r²SCAN gives LaInGaSn (space group Pmmm, No. 47) a principal component of the electric field gradient at the lanthanum site of 3.18 ×10²¹ V/m², a quadrupole asymmetry parameter for lanthanum of 0.16, an absolute value of the nuclear quadrupole coupling constant of lanthanum of 15.9 MHz, a highest nuclear quadrupole resonance frequency of lanthanum of 3.39 MHz, a principal component of the electric field gradient at the indium site of 8.72 ×10²¹ V/m² and a quadrupole asymmetry parameter for indium of 0.34.
r2SCAN+U+rVV10 gives MnH2Cl6 (space group C2/c) a principal component of the electric field gradient at the manganese site of 1.89 ×10²¹ V/m², a quadrupole asymmetry parameter for manganese of 0.32, an absolute value of the nuclear quadrupole coupling constant of manganese of 15.1 MHz, a highest nuclear quadrupole resonance frequency of manganese of 4.43 MHz, a principal component of the electric field gradient at the hydrogen site of 2.20 ×10²¹ V/m² and a quadrupole asymmetry parameter for hydrogen of 0.02.
r2SCAN+rVV10 predicts that LaRhBi2 (space group P4/nmm) has a principal component of the electric field gradient at the lanthanum site of -3.96 ×10²¹ V/m², a quadrupole asymmetry parameter for lanthanum of 0.00, an absolute value of the nuclear quadrupole coupling constant of lanthanum of 19.7 MHz, a highest nuclear quadrupole resonance frequency of lanthanum of 4.23 MHz, a principal component of the electric field gradient at the rhodium site of -2.42 ×10²¹ V/m² and a quadrupole asymmetry parameter for rhodium of 0.00.
r2SCAN+rVV10 predicts that Au2Sb3Xe2F19 (space group P-1, No. 2) has a principal component of the electric field gradient at the xenon site of 86.8 ×10²¹ V/m², a quadrupole asymmetry parameter for xenon of 0.06, an absolute value of the nuclear quadrupole coupling constant of xenon of 239 MHz and a highest nuclear quadrupole resonance frequency of xenon of 120 MHz.